formula; space group; method; result
Ga₂Au₄Cu; R3̄m; r2SCAN meta-GGA; cell volume (hexagonal axes, Z = 3) 353.6 Å³
CdHg₂Te₂S; Cmc2₁; r2SCAN+rVV10; cell volume (24 atoms) 749.8 Å³
Sn₂Ti₃Zr₃P; P6̄2m; PET-OMat-S (machine-learned potential); "cell volume (Z = 1) 175.6 Å³; volume per atom 19.51 Å³"
Al₅La; P6/mmm; r2SCAN meta-GGA; "cell volume (Z = 1) 119.9 Å³; volume per atom 19.98 Å³"
Pb₄S₂SeTe; P4mm; DFT-LDA; "cell volume 218.6 Å³; number of atoms in the cell 8; volume per atom 27.33 Å³"
TaZr₃C; Pm3̄m; r2SCAN+D3(BJ)+SOC; "cell volume 93.24 Å³; number of atoms in the cell 5; volume per atom 18.65 Å³"
ZrHf₃O₈; P4̄m2; PET-MAD-S 1.6+D3(BJ) (machine-learned potential); cell volume (12 atoms) 132.7 Å³
NiAs-type chromium monoantimonide; -; r2SCAN+rVV10; "cell volume 82.24 Å³; number of atoms in the cell 4"
Pt₆FeMn; P4/mmm; DFT (PBEsol); "cell volume 115.7 Å³; number of formula units Z 1"
AuLiSe; Fddd; r2SCAN+rVV10; "cell volume 1008 Å³; number of atoms in the cell 48"
V₈Ta₃Hf; P3m1; r2SCAN meta-GGA; "cell volume (Z = 1) 182.2 Å³; volume per atom 15.18 Å³"
CoHgF₆; Fm3̄m; HSE06 hybrid DFT; cell volume (Z = 4) 558.7 Å³